Simulation summary

Formula & Space group & System & Functional & Result & lab value \\
\hline
TiPtAu & P4/nmm & - & r²SCAN & NN Ti–Pt separation 2.67 angstrom; NN Pt–Au separation 2.74 angstrom & - \\
TaWGaB2 & Pmmn & - & r²SCAN & V/N 11.4 Å^3/atom & - \\
Ca3SeO6 & R-3 & at 600 K & r²SCAN & lattice thermal conductivity along the a axis 4.5 W/m-K; κph ∥ b 4.5 W/m-K; phonon thermal conductivity parallel to c 4.1 W/m-K & - \\
CsCl-type nickel beryllide & - & - & r²SCAN & shear elastic modulus 70.8 GPa; elastic modulus 190 GPa; Poisson's ratio 0.34; density 6.48 g/cc; bulk modulus B 199 GPa; universal elastic anisotropy index 7.3 & Young's modulus 186 GPa (B2), density 6.252 g/cm³ (X-ray density) \\
monoclinic NiZrSnS₃ & No. 11 & - & r²SCAN+rVV10 & hole effective mass along the b axis 0.47 m0; [101] hole mass 3.2 m0 & - \\
orthorhombic MgZrN₂ & No. 62 & conduction electrons & HSE06 + SOC & S (600 K, doping 1e+18 cm⁻³) -579 uV/K; S (600 K, doping 1e+19 cm⁻³) -382 uV/K; S (600 K, doping 1e+20 cm⁻³) -191 uV/K; S (600 K, doping 1e+21 cm⁻³) -60 uV/K & - \\
monoclinic hexavanadium tridecaoxide (V₆O₁₃) & No. 8 & - & HSE & magnitude of the largest V magnetic moment within atomic spheres 0.99 μ_B; magnitude of the largest O magnetic moment within atomic spheres 0.14 μ_B & - \\
orthorhombic LiBa₂Si₃ & No. 70 & - & HSE06 + SOC & intrinsic σ/τ at 300 K 0.0055 ×10¹⁸ per Ω m s; intrinsic σ/τ at 600 K 0.37 ×10¹⁸ per Ω m s; intrinsic σ/τ at 900 K 1.7 ×10¹⁸ per Ω m s & - \\
rhombohedral PbHgTc₂O₈ & No. 166 & - & r²SCAN shifted to the HSE06 gap & calculated E_onset − Eg 0.01 eV; energy at which direct absorption first reaches 10 per micrometre 2.08 eV; direct absorption coefficient at 589 nm 13 per μm; photovoltaic efficiency limit of a 0.5 μm film from direct optical transitions 28.7 % & - \\
trigonal HgScNpO₆ & No. 149 & - & r²SCAN & in-plane (ab) hole effective mass 4.4 m0; mh* (∥ c) 2.4 m0 & - \\
tetragonal Cs₄NaPu₃O₁₂ & No. 87 & - & r²SCAN+U & total spin magnetic moment with spin-orbit coupling 4.67 μB per formula unit & - \\
cubic Mn₂Am₂O₇ & No. 227 & - & r²SCAN+U & lightness (L*) 49; CIE 1976 a* coordinate -7; colour coordinate b* -3; C* value in CIELAB color space 8 & - \\